At the r2SCAN meta-GGA level, InGa2AlSb4 (R3m) shows a lowest zone-centre optic mode frequency (negative when imaginary) of 33.53 cm⁻¹.
At the DFT (PBEsol) level, Rb₄HClBr₂ (No. 10) shows a lowest zone-centre optic mode frequency (negative when imaginary) of 34.86 cm⁻¹, a mean high-frequency relative permittivity of 2.615 and a n_avg (long-wavelength limit, mean over directions) of 1.617.
According to HISS, Pt₃Cu₂ (No. 166) has a DOS near EF (about ±0.4 eV) of 0.519 states/eV per atom.
At the r2SCAN meta-GGA level, HgIn₄P₄S (No. 82) (temperature: 300) shows a phonon thermal conductivity κph in the direction where it is highest, from the Boltzmann equation with r2SCAN at 300 K of 5.91 W m-1 K-1, an isotopically pure average lattice thermal conductivity at 300 K (r2SCAN, BTE) of 5.72 W m-1 K-1, a four-phonon scattering rate of heat-carrying phonons normalized to their total rate at 300 K (Boltzmann equation, r2SCAN functional) of 19.8 %, a thermal-conductivity-weighted median phonon mean free path at 300 K from r2SCAN BTE calculations of 257.3 nm, an aa component of the lattice thermal conductivity tensor at 300 K (BTE with r2SCAN force constants) of 5.91 W m-1 K-1 and a b-axis κl at T = 300 K obtained by solving the BTE with the r²SCAN functional of 5.91 W m-1 K-1.
At the r²SCAN+rVV10 level, (C₈H₁₄N₂)Br₂ (No. 2) shows a DOS effective mass md* of the conduction band of 6.2 m_e, an effective density of states for electrons at T = 300 K of 3.9e+20 cm⁻³, an energy difference between the first and second conduction bands of 0.38 eV, a hole mass of 4.9 m_e, a hole DOS mass mdh of 7.6 m_e and an effective density of states for holes at T = 300 K of 5.3e+20 cm⁻³.
According to HSE06 hybrid DFT, LuYTa₂O₈ (No. 3) has an average volume per atom of 12.1 Å^3/atom.
According to r²SCAN+rVV10, Hg₃(BH₄)₂Te₂ (No. 199) has an enthalpy of formation of 0.02 eV/atom.
At the PET-MAD-S 1.6 (machine-learned potential) level, TiSi₄C₅ (No. 156) shows a lowest zone-centre optic mode frequency (negative when imaginary) of 117.4 cm⁻¹, a mean κ_lat (T = 300 K) of 160.5 W m-1 K-1, a lattice contribution to the thermal conductivity normal to the c axis at 300 K of 206.7 W m-1 K-1, a c-axis κ_lat at 300 K of 68.10 W m-1 K-1 and a mean phonon thermal conductivity κph at 300 K, excluding phonon-isotope scattering of 180.6 W m-1 K-1.